Simulation summary

At the r2SCAN with HSE06 band edges level, O vacancy in brannerite-type MgV2O6 in C2/m (site 4i at 0.35 0 0.89) (remark: further charges may be stable) shows an E_ZPL (hole capture, initial charge +1) of 2.44 eV, a lattice relaxation energy for hole capture by the +1 charge state of 0.59 eV, an average phonon energy for hole capture in charge state +1 of 93 meV, a lower limit of the Huang-Rhys parameter for hole capture at q = +1 of 6.3, a crossing-point barrier for nonradiative multiphonon hole capture by the center in charge state +1 of 1.45 eV and a peak photon energy emitted if hole capture by the +1 charge state is radiative of 1.85 eV. At the r²SCAN level, tetragonal Pd9AgBi2 in P4/mmm shows a lightness (L*) of 85, an a* of -2, a CIELAB b* of 3 and a CIELAB chroma C* of 4. According to r²SCAN, V4NiRu5 in P4/mmm has an intraband plasma frequency of 3.33 eV, a Fermi velocity v_F (rms) of 2.65 ×10⁵ m/s, a ρ_0λ product of 13.2 ×10⁻¹⁶ Ω m², a minimum unscreened plasma frequency of 2.35 eV, a highest plasma frequency ω_p in any direction of 3.73 eV and a ρλ product along the best axis of 10.5 ×10⁻¹⁶ Ω m². At the r²SCAN level, orthorhombic Ba3Mg4Sn4 in Immm (remark: metallic, and in good metals electrons carry most of the heat) shows a K/μ of 1.25, a longitudinal sound velocity of 4.05 km s⁻¹, a transverse sound velocity of 2.52 km s⁻¹, an average elastic wave velocity v_m of 2.78 km s⁻¹, a T_D of 264 K and a lower limit of lattice thermal conductivity of 0.52 W m-1 K-1. According to r²SCAN, orthorhombic Ba3Ag2Zn in Pnma has a volume per atom of 36.8 A^3/atom. At the r²SCAN level, orthorhombic Nb3MoIr4 in Pmmm shows a lightness (L*) of 80, an a* of -1, a CIELAB b* of -3 and a CIELAB chroma C* of 3. At the optB88-vdW level, trigonal Pd2Zn3 in P-3m1 (remark: doubtful: the pseudopotential, basis or grid may have caused an error; without LO-TO splitting) shows a top zone-centre optical mode of 215 1/cm. At the PBE0 level, monoclinic Ba7YbO2(O2)7 in Cm shows a ΔH_f of -1.95 eV atom⁻¹. According to r²SCAN, rhombohedral BaZn2Ga in R-3m has a resistivity × MFP, worst axis of 22.2 ×10⁻¹⁶ Ω m². At the r²SCAN level, the orthorhombic BaNdSn2S6 (010) surface in Pmc2_1 (outermost layer S, subsurface S and Ba, from the bulk band edges) (remark: 4f levels left out) shows a VBM depth below vacuum of 5.55 eV. According to r²SCAN, monoclinic V6AuGa in C2/m has a D(E_F) of 0.76 per eV per atom. According to r²SCAN, pyrochlore ytterbium digermanate has a width of the fully spin-polarized energy window below the VBM of 0.33 eV and a fully spin-polarised energy range at the bottom of the conduction band of 2.97 eV. At the PBEsol+DMFT level, a vanadium dopant on a Cr site in monoclinic CrWN2 in Cm (1 in 8) shows a largest lasting magnetic moment of any d shell in the paramagnetic regime of 2.514 Bohr magnetons and a maximum short-time (τ = 0) d-shell moment of 2.867 Bohr magnetons. At the r2SCAN+rVV10 shifted to the HSE06 gap level, RbPuSnBr6 in P1 shows a refractive index (589 nm, nearly ⊥ bc plane) of 1.87, a refractive index n for 589 nm light polarised almost normal to the a–b plane of 1.96 and an index of refraction at 7° to the b-axis for a wavelength of 589 nm of 1.96. According to r²SCAN, orthorhombic ScAuGe in Pnma has a D(E_F) of 0.12 per eV per atom. According to r2SCAN+rVV10, Cmcm ZrSi2(001) on P42/mnm SnO2(101) (remark: this method failed a lab check: work of separation) has a work of separation per unit area of 2.47 J m⁻².